Computed values

According to r2SCAN, a neutral Mo-site vacancy (14-fold site) in ZrTa$_5$Mo$_6$ (space group C2/m, No. 12) (24-atom simulation cell) has a largest shift of a host atom of 0.150 Å.
According to r2SCAN, a neutral Sn self-interstitial in Au$_3$Ag$_7$Sn (space group P3m1, No. 156) (33-atom simulation cell) has a largest shift of a host atom of 2.713 Å.
At the r2SCAN+D3(BJ) level, a neutral Li interstitial defect in AlBr$_4$ (space group P$\bar{1}$, No. 2) (30-atom simulation cell) shows a largest shift of a host atom of 0.943 Å.
According to r2SCAN, a neutral C interstitial defect in NiAuSn$_4$ (space group P4/mmm, No. 123) (24-atom simulation cell) has a largest shift of a host atom of 0.455 Å.
According to r2SCAN, a neutral O interstitial in BaMg3La2 (space group P4/mmm) (24-atom cell) has a largest shift of a host atom of 0.208 Å.